Crystal & Space group & System & Theory & Remark & Result \\
\hline
AgHg₂InSe₃S & No. 8 & - & DFT-HSE06 & - & calculated electronic band gap 0.51 eV \\
Mg₃IrZn₈ & No. 8 & neutral Cᵢ center, 36-atom cell, from the pure elements & PET-MAD-S 1.6 (machine-learned potential) & - & formation enthalpy 2.81 eV \\
ML ZrS₂/W(110) interface & - & - & r2SCAN+rVV10 & the sheet didn't stay whole & unrelaxed separation energy per unit area 2.707 J/m2; equilibrium interlayer distance deq 1.999 Å; contact work function 4.874 eV; vacuum level shift on adding the 2D layer 0.058 eV \\
Rb₃InH₆ & No. 36 & - & r2SCAN shifted to the HSE06 gap & - & long-wavelength refractive index 1.62; electronic contribution to the dielectric constant 2.64; refractive index n (λ = 589 nm) 1.67; long-wavelength Δn 0.009; Δn(589 nm) 0.011; Abbe number Vd 19 \\